DFT-r2SCAN run on Al2In3P4Sb (No. 160) finished: cell volume (hexagonal axes) = 756.4 Å³, number of formula units Z = 3, volume per atom = 25.21 Å³
DFT (LDA) run on full-Heusler MnRu2Sb finished: cell volume = 229.6 Å³, number of atoms in the cell = 16
PET-MAD-S 1.6 (machine-learned potential) run on Li2AlGaSe4 (No. 111) finished: unit cell volume (8 atoms) = 184.2 Å³
DFT-PBE run on cubic gallium phosphide finished: cell volume V = 170.4 Å³, number of formula units Z = 4
r2SCAN+D4 run on SeS (selenium monosulfide) (No. 5) finished: volume of the conventional unit cell = 221.3 Å³, number of atoms in the cell = 8, volume per atom = 27.66 Å³
DFT-r2SCAN run on Ni4TeSe3S4 (No. 146) finished: conventional cell volume (hexagonal axes) = 628.6 Å³, number of atoms in the cell = 36
DFT-r2SCAN run on ScZr3C2 (No. 164) finished: unit cell volume = 835.2 Å³, number of atoms in the cell = 48
DFT-r2SCAN run on ZnSnN2 (zinc tin nitride) (No. 26) finished: cell volume = 107.8 Å³, number of atoms in the cell = 8
DFT-HSE06 run on BaAu2HfSe4 (No. 23) finished: unit cell volume (16 atoms) = 471.9 Å³
rVV10 run on Ta2CSe2 (R-3m) finished: unit-cell volume (hexagonal axes, 15 atoms) = 269.0 Å³
DFT-PBEsol run on Sr2Au (No. 58) finished: unit cell volume (Z = 2) = 238.6 Å³, volume per atom = 39.77 Å³
DFT-PBEsol run on post-perovskite ferric oxide (No. 63) (remark: doubtful) finished: cell volume = 171.7 Å³, number of formula units Z = 4
DFT-r2SCAN run on Mo7C2 (P21/c) finished: volume of the unit cell (72 atoms) = 974.9 Å³
PBE+D3(BJ) run on ZrSSe (No. 187) finished: unit cell volume (Z = 2) = 136.5 Å³
DFT-r2SCAN run on NaGa5Ti2O12 (No. 55) finished: unit cell volume = 438.8 Å³, number of formula units Z = 2, volume per atom = 10.97 Å³
r2SCAN+D4 run on dolomite calcium magnesium carbonate finished: cell volume V (hexagonal axes) = 318.6 Å³, number of atoms in the cell = 30